r²SCAN+U run on cubic Ba₂PaMoO₆ [Fm-3m] finished: theoretical smallest valence-to-conduction band separation at the same k-point = 1.99 eV
derived from harmonic phonons (r²SCAN+U, with PBEsol+U's Born charges) run on rhombohedral Zn₂VPO₆ [R3] finished: harmonic CV per unit volume at 298 K from r2SCAN with a Hubbard U correction = 3.22 MJ/(m³·K)
an independent-particle absorption spectrum (r²SCAN, shifted to HSE06's gap) run on zinc-blende GaP [F-43m], gap: HSE06, wavelength: 589, thickness: 500 finished: theoretical optical absorption edge minus bandgap = 0.58 eV, index of refraction n for 589 nm light = 3.24, birefringence at a wavelength of 589 nm = 0.000; vs experiment: refractive index = 3.37 (sphalerite)
DFT (PBEsol) run on monoclinic La₂MgTiO₆ [P2₁/m] finished: theoretical smallest valence-to-conduction band separation at the same k-point = 3.00 eV
an optimally tuned hybrid with spin-orbit coupling run on rhombohedral Rb₂SrGe₄ [R3m] finished: theoretical Eg = 1.7 eV
r2SCAN meta-GGA run on B2 IrAl [Pm-3m] finished: theoretical Eg = 0.0 eV
r2SCAN meta-GGA run on D019 MoRh3 [P63/mmc] finished: net magnetic moment μ = 0.0 μ_B/atom
r²SCAN+rVV10 run on monoclinic LiAg₂VO₄ [Pc] finished: volumetric mass density = 5.42 g/cc, energy above the lowest-energy combination of other phases = 16 meV atom⁻¹, atomisation energy per atom = 4.73 eV atom⁻¹